Q: What does r2SCAN meta-GGA give for La2Fe5B4 (space group Fmmm, No. 69)?
A: The shortest Fe–B bond length is 2.02 Å and the shortest La–B bond length is 2.89 Å.